Calculated properties

Rh2WO6 (space group P42/mnm) / rMS-RPBEl / density of states within about 0.4 eV of the Fermi level 0.234 states/eV per atom
orthorhombic MnCoAs2 (space group Pnnm) / r²SCAN / formation energy -0.28 eV/atom
triclinic ZnAl2Te3Se (space group P1) / r2SCAN with spin–orbit coupling / undoped conductivity over relaxation time (best conducting, 900 K) 6.3e-05 ×10¹⁸ per Ω m s / undoped conductivity over relaxation time (second, 900 K) 4e-05 ×10¹⁸ per Ω m s / undoped conductivity over relaxation time (third, 900 K) 2.4e-05 ×10¹⁸ per Ω m s
orthorhombic NaY(CN2)2 (space group Pbcn) / r2SCAN with spin–orbit coupling / valence spin splitting 0.00 meV / valence spin splitting coefficient α 0.00 eV Å / conduction spin splitting 0.00 meV / conduction spin splitting coefficient α 0.00 eV Å
triclinic C8H8N2O3 (space group P-1) / r2SCAN+rVV10 / electrons per atom (filled shells, C 2p) 2.6 / band centre from the valence band top (filled shells, C 2p) -4.91 eV / electrons per atom (filled shells, H 1s) 0.6 / band centre from the valence band top (filled shells, H 1s) -6.39 eV / electrons per atom (filled shells, O 2p) 4.8 / band centre from the valence band top (filled shells, O 2p) -3.04 eV
cubic Y3TiO (space group Pm-3m), constrained to the Y3ZrO lattice / LAK / density of states within about 0.2 eV of the Fermi level 0.769 states/eV per atom / spin polarisation near the Fermi level -31.36 % / largest spin moment on one atom 1.450 μB
cubic ordered Mg0.25Cd0.75S (space group P-43m), missing Cd atom (VCd) / r2SCAN+rVV10 with HSE06 band edges (remark: further charges may be stable) / transition level above valence band (+4/+2) 0.00 eV / transition level below conduction band (+4/+2) 2.70 eV / transition level above valence band (-1/-2) 1.53 eV / transition level below conduction band (-1/-2) 1.16 eV
orthorhombic RbAgSe4 (space group P212121), As substituting for Se (AsSe), Wyckoff position 4a (0.14, 0.36, 0.82) / HSE / transition level above valence band (+1/0) 0.44 eV / transition level below conduction band (+1/0) 1.51 eV / transition level above valence band (0/-1) 1.09 eV / transition level below conduction band (0/-1) 0.85 eV